{"formula": "Sc2MgIr4In", "sg": "P4/mmm", "xc": "r²SCAN", "bulk modulus B0 [GPa]": 181}
{"formula": "Ba3MoS6", "sg": "P1", "xc": "r²SCAN", "mass density [g/cc]": 4.11, "E_compound − E_competing phases [meV per atom]": 69, "cohesive energy per atom [eV/atom]": 4.64}
{"formula": "AgCuPtF6", "sg": "P4_2nm", "xc": "r²SCAN", "slope of Eg versus pressure [meV/GPa]": 6.9, "computed bandgap volume deformation potential αV [eV]": -0.52, "computed rate of change of the minimum vertical gap with the natural logarithm of volume [eV]": -0.62, "inverse volume compressibility [GPa]": 74.3}
{"formula": "paratellurite (tellurium dioxide)", "xc": "r²SCAN", "Frohlich constant for electrons": 2.53, "electron-polaron binding energy Eb [meV]": 151, "polaron mass for electrons [m_0]": 1.8, "⟨ħω_LO⟩ [meV]": 58}
{"formula": "C4H5N3I2", "sg": "P-1", "xc": "r²SCAN+rVV10", "hole effective mass at 10° from [10−1] [m_0]": 1.9, "hole effective mass mh* at 19° from [010] [m_0]": 6.0, "hole effective mass at 13° from [1−11] [m_0]": 19}
{"formula": "Sr2Pd4Sn3Ge", "sg": "P-4m2", "xc": "r²SCAN", "number of electrons in occupied 4d states per Pd atom": 9.4, "occupied Pd 4d band center relative to the Fermi level [eV]": -3.30, "number of electrons in occupied 5s states per Sn atom": 1.5, "occupied Sn 5s band center relative to the Fermi level [eV]": -7.52, "number of electrons in occupied 5p states per Sn atom": 2.9, "occupied Sn 5p band center relative to the Fermi level [eV]": -2.74}
{"formula": "Ba3TaAs3O", "sg": "Pnma", "xc": "r²SCAN with the gap of HSE06, with independent particles", "thin-film extinction coefficient (k) at λ = 365 nm": 1.16, "film n at 365 nm": 2.69}
{"formula": "Hf2ON2", "sg": "C2/c", "xc": "HSE06", "computed bandgap energy [eV]": 3.37}
{"formula": "MgTiN2", "sg": "R-3m", "xc": "an optimally tuned hybrid (PBE-based)", "computed direct–fundamental bandgap difference (optimally tuned hybrid functional) [eV]": 1.20, "optimally tuned short-range exact-exchange fraction [%]": 14.9, "second central moment of the Wannier function used in the tuning procedure [Å²]": 1.75}
{"formula": "MgAgP", "sg": "P4/nmm", "xc": "PBEsol", "min. optical phonon freq. at Γ (imag. as negative) [cm⁻¹]": 66.18}
{"formula": "Nb5Ga", "sg": "Cmmm", "case": "(110) surface, ending in half a plane of Ga over Nb", "xc": "r²SCAN", "directionally averaged tensile surface stress [N/m]": 2.6}
{"formula": "Ag", "sg": "Fm-3m", "case": "+2% uniaxial strain along [110]", "measured": "unstrained Ag (Fm-3m): plasma energy 8.81 eV", "xc": "TPSS", "average DOS within approximately ±0.2 eV of the Fermi level [states/eV per atom]": 0.269, "⟨vF⟩ [10⁵ m/s]": 14.09, "ħω_p (directional average) [eV]": 9.081, "⟨ρλ⟩ (orientational average) [10⁻¹⁶ Ω m²]": 8.567}
{"formula": "Na5CmO5", "sg": "C2/m", "xc": "r²SCAN", "Cm local moment mCm [μ_B]": 5.10}
{"formula": "Y3PtAg2", "sg": "P-3m1", "xc": "the Boltzmann equation for a metal (on r²SCAN's electron-phonon coupling, with PBEsol's spin-orbit correction)", "electron MFP at room temperature (r²SCAN, incl. SOC correction if any) [nm]": 8.1, "intrinsic (phonon-limited) resistivity ρe-ph at room temperature (r²SCAN plus SOC correction, if any) [μΩ·cm]": 23.86, "r2SCAN resistivity of a square wire of width 8 nm at room temperature, including any spin-orbit correction [μΩ·cm]": 48.2, "r2SCAN Drude scattering time τ of electrons at room temperature, including any SOC correction [fs]": 13.8, "ρ_max/ρ_min over directions (r2SCAN, SOC-corrected where applicable)": 1.01, "ρph(300 K) along the best-conducting direction (r2SCAN, SOC-corrected where applicable) [μΩ·cm]": 23.81}
{"formula": "Ca4ScTe5", "sg": "I4/mmm", "xc": "r²SCAN+rVV10", "computed band-gap energy (incl. SOC) [eV]": 0.00}
{"formula": "CsTe2O6", "sg": "R-3m", "xc": "r²SCAN", "main component Vzz of the EFG tensor at Cs [×10²¹ V/m²]": -0.87, "ηQ(Cs)": 0.00, "Cs quadrupolar coupling constant CQ (absolute value) [MHz]": 0.072, "highest nuclear quadrupole resonance frequency of cesium [MHz]": 0.015}
{"formula": "C10H8Cl2Cu2N2", "sg": "P-1", "xc": "r²SCAN+rVV10 shifted to the HSE06 gap", "principal refractive index at 589 nm (21° from a)": 1.72, "index of refraction at 589 nm for light polarized 33° from the c-axis": 2.10, "RI at 589 nm (vibration direction 59° from b)": 2.20}
{"formula": "SnCGe2", "sg": "P-4m2", "case": "on the lattice of SnSiGe2", "xc": "r²SCAN", "average DOS within approximately ±0.2 eV of the Fermi level [states/eV per atom]": 0.450}
{"formula": "V5CrGa2", "sg": "I4/mmm", "xc": "r²SCAN", "free-carrier plasma frequency [eV]": 2.66, "root-mean-square Fermi velocity [×10⁵ m/s]": 2.46, "resistivity–mean free path product (ρλ) [×10⁻¹⁶ Ω m²]": 18.7, "lowest plasma frequency ωp [eV]": 1.40, "maximum plasma frequency [eV]": 3.11, "product of bulk resistivity and mean free path (ρ0λ) along the optimal axis [×10⁻¹⁶ Ω m²]": 13.7}
{"formula": "TaNi2", "sg": "I4/mmm", "xc": "r²SCAN", "bulk modulus B0 [GPa]": 235}
{"formula": "ferroelectric RDP (RDP)", "xc": "r²SCAN", "mean on-site force constant Φii of Rb [N/m]": 37, "mean on-site force constant Φii of H [N/m]": 171, "mean on-site force constant Φii of P [N/m]": 1045, "mean on-site force constant Φii of O [N/m]": 387}
{"formula": "Pt2AgTe3", "sg": "P-3m1", "case": "neutral Pt interstitial, 36-atom cell, from the pure elements", "xc": "r²SCAN+SOC", "remark": "doubtful: it includes the strain energy of another functional's geometry", "formation energy E_f [eV]": 0.94}
{"formula": "SbS2", "sg": "C2/m", "xc": "HSE06 + spin-orbit coupling", "S (undoped, 900 K) [μV/K]": 61}
{"formula": "La11Y5O24", "sg": "C2", "case": "p-type conduction", "xc": "r²SCAN + spin-orbit coupling", "S (300 K, doping 1e+18 cm⁻³) [μV/K]": 570, "S (300 K, doping 1e+19 cm⁻³) [μV/K]": 374, "S (300 K, doping 1e+20 cm⁻³) [μV/K]": 192, "S (300 K, doping 1e+21 cm⁻³) [μV/K]": 63}